DFT results

strontium platinum arsenide SrPtAs in P6̄m2, hexagonal by vdW-DF2 -> in-plane ρ_0 × λ (⊥ c) 13.23 10⁻¹⁶ Ω m², ρ × λ parallel to the c axis 31.98 10⁻¹⁶ Ω m²
intermetallic Nb₃Mo₂Rh in P4/mmm, tetragonal by PBEsol -> in-plane ρ_0 × λ (⊥ c) 11.22 10⁻¹⁶ Ω m², ρ × λ parallel to the c axis 18.27 10⁻¹⁶ Ω m², ν_H 0.355, longitudinal sound velocity v_l (polycrystalline) 5.809 km/s, shear sound speed (polycrystalline) 2.752 km/s, elastic Debye temperature θ_D 365.0 K
Hf₂ZrCN₂ in I4mm, tetragonal by PBEsol -> in-plane ρ_0 × λ (⊥ c) 8.727 10⁻¹⁶ Ω m², ρ × λ parallel to the c axis 15.08 10⁻¹⁶ Ω m², ν_H 0.218, longitudinal sound velocity v_l (polycrystalline) 6.705 km/s, shear sound speed (polycrystalline) 4.024 km/s, elastic Debye temperature θ_D 581.7 K
intermetallic BaRhCu₂ in R3̄m, rhombohedral by r²SCAN -> in-plane ρ_0 × λ (⊥ c) 12.03 10⁻¹⁶ Ω m², ρ × λ parallel to the c axis 52.57 10⁻¹⁶ Ω m²